crystal  symmetry  case  method  result
Pr2H2Br3Cl  P3m1  -  r2SCAN+rVV10  valence-band hole effective mass within the ab plane 1.7 m_0; effective mass of holes in the c direction 1.8 m_0
(20-1) NbTaO5 surface  Cc  O termination above O, O, Ta, a half-occupied layer of O and Nb, from the bulk band edges  HSE06  surface EA 6.15 eV
Pd3AgO4  Pm-3n  -  r2SCAN  formation energy per atom -0.47 eV atom⁻¹
cubic BaSnO3  Pm-3m  at 600 K  r2SCAN  median mean free path Λ of thermal energy carriers 6.6 nm; thermal-conductivity-weighted median phonon group velocity 3.3 km/s; median heat-carrier lifetime 2.8 ps
CoTi3C4  Cmmm  double counting: fixed, bands: pbesol, kelvin: 600  PBEsol+DMFT at 600 K with a fixed double counting  magnetic-ion PDOS normalized to the total DOS at the poorer DMFT gap edge (0 when the gap is absent or determined by a wide band) 0.00 %
MgSnP2O8  C2/m  -1.5% biaxial strain in the (100) plane  PBEsol  lowest optical-branch frequency at the BZ center (negative for an imaginary mode) 151.5 cm-1; relative permittivity εr (electronic contribution, averaged over directions) 3.112; isotropically averaged refractive index n(λ → ∞) 1.764
Ag3CoCl2F6  P-1  -  r2SCAN+U  energy above the convex hull 36 meV/atom; theoretical density 4.97 g cm⁻³
La4SnSb2  I-42d  -  r2SCAN+rVV10  imaginary part of the dielectric constant due to interband transitions at 3 eV 11; imaginary part of the dielectric constant due to interband transitions at 5 eV 8.9
Hg4Ra  I4/mmm  -  r2SCAN  mean Bader basin volume V_Bader of Ra 31.3 Å3; mean Bader basin volume V_Bader of Hg 30.0 Å3
PtTi3P2  Pmc2_1  -  r2SCAN+rVV10  theoretical density 7.63 g cm⁻³; energy above the convex hull of competing phases 86 meV/atom; crystal binding energy relative to isolated atoms 5.81 eV atom⁻¹; DOS at the Fermi level 0.59 per eV per atom
Al3AuPdNiHf3  P-6  -  r2SCAN  CIELAB lightness L* 78; CIELAB a* 1; color parameter b* 2; CIELAB chroma C* 2
ordered Hf0.75Ti0.25RhAs  Pm  on the lattice of Hf3TiRh4Si4  r2SCAN  mean nearest-neighbour distance 2.509 angstrom; mean bond length between the As site and its 9 nearest neighbours 2.616 angstrom